First-principles data

Calculations on Sr4Ca4Mn5Fe3O24 (P1) with r2SCAN+U yield a 3d-projected electron count per Mn site in the occupied bands of 4.8, an EF-referenced center of mass of the occupied Mn 3d partial DOS of -4.28 eV, a 3d-projected electron count per Fe site in the occupied bands of 5.6, an EF-referenced center of mass of the occupied Fe 3d partial DOS of -5.92 eV, a 2p-projected electron count per O site in the occupied bands of 5.1 and an EF-referenced center of mass of the occupied O 2p partial DOS of -2.61 eV.
Calculations on Cd3AsCl3 (Pnma) with r2SCAN+rVV10 yield an elastic modulus c44 of 9.0 GPa, an elastic modulus c55 of 8.0 GPa and an elastic modulus c66 of 14.4 GPa.
Calculations on ScS (P63/mmc) with r²SCAN yield a lattice parameter a of 3.615 angstrom, a lattice parameter c of 6.369 angstrom, a density of 3.548 g cm⁻³, a mean nearest-neighbour (NN) spacing of 2.625 angstrom and an average distance from S to its 6 nearest neighbors of 2.625 angstrom. Experimentally, ScS (NaCl type, Fm-3m) has a density of 3.66 g/cm³ (298 K).
Calculations on LiBaZr2F11 (I4/m, #87) (300 K) with r²SCAN yield a frequency ω at which the normalized cumulative κL reaches 50% of 47 cm^-1 and a frequency ω at which the normalized cumulative κL reaches 90% of 180 cm^-1.